{"compound": "C4HfTaW4", "space_group": "P2/m, no. 10", "method": "SG4", "unit cell volume (Z = 1) [Å³]": 119.4, "volume per atom [Å³]": 11.94}
{"compound": "ScTa2O6", "space_group": "P321", "method": "r2SCAN", "unit cell volume (Z = 3) [Å³]": 311.3}
{"compound": "BaCaSn2O6", "space_group": "P4/mmm", "method": "SCAN+rVV10", "unit cell volume [Å³]": 134.5, "number of formula units Z": 1, "volume per atom [Å³]": 13.45}
{"compound": "CdMgTe2", "space_group": "P-4m2, no. 115", "method": "r²SCAN+rVV10", "unit cell volume [Å³]": 135.9, "number of formula units Z": 1}
{"compound": "YScN2", "space_group": "R-3m", "method": "r2SCAN", "unit cell volume (hexagonal axes) [Å³]": 156.6, "number of atoms in the cell": 12, "volume per atom [Å³]": 13.05}
{"compound": "N3TaTi", "space_group": "C2/m, no. 12", "method": "r²SCAN+rVV10", "unit cell volume [Å³]": 239.6, "number of formula units Z": 4}
{"compound": "HLi2Mn2N6YZr2", "space_group": "Cm, no. 8", "method": "r2SCAN", "unit cell volume (Z = 2) [Å³]": 318.1, "volume per atom [Å³]": 11.36}
{"compound": "ordered CdS0.2Te0.8", "space_group": "I-4m2, no. 119", "method": "MS1", "unit cell volume (20 atoms) [Å³]": 661.0, "volume per atom [Å³]": 33.05}